Computed values

Calculations on L11 CuNi with DFT (LDA) yield a unit-cell volume (hexagonal axes) of 62.52 Å³ and a number of atoms in the cell of 6.
With PBE+D2, we obtain for graphite (C) (space group P63/mmc) a unit-cell volume (4 atoms) of 33.88 Å³.
With r²SCAN+U, we obtain for Sr2CoSbO6 (space group C2/m) a unit-cell volume (20 atoms) of 247.6 Å³.
With DFT-r2SCAN, we obtain for Mg2Au9 (space group C2/m) a unit-cell volume (22 atoms) of 381.9 Å³.
With DFT-r2SCAN, we obtain for zinc blende SiGe a unit-cell volume of 171.2 Å³ and a number of formula units Z of 4.
Calculations on ZrIrSn (space group P-62c) with vdW-DF2 yield a unit-cell volume of 377.6 Å³, a number of formula units Z of 6 and a volume per atom of 20.98 Å³.
With DFT-HSE06, we obtain for Ga3Cd2ZnV (space group C2/m) a unit-cell volume of 250.5 Å³ and a number of atoms in the cell of 14.
With DFT-r2SCAN, we obtain for K4NpO10S2Cl (space group P2/c) a unit-cell volume (36 atoms) of 637.2 Å³.
With DFT-r2SCAN, we obtain for Bi2Ca2O2Se3 (space group C2/m) a unit-cell volume of 415.3 Å³ and a number of atoms in the cell of 18.
Calculations on Hg3Cd5S8 (space group P3m1) with DFT-r2SCAN yield a unit-cell volume of 410.3 Å³ and a number of atoms in the cell of 16.
With DFT-r2SCAN, we obtain for Na2AcCrH8 (space group P-3m1) a unit-cell volume of 138.6 Å³ and a number of formula units Z of 1.
With r²SCAN-L, we obtain for HgCa3O (space group Pm-3m) a unit-cell volume (5 atoms) of 111.8 Å³.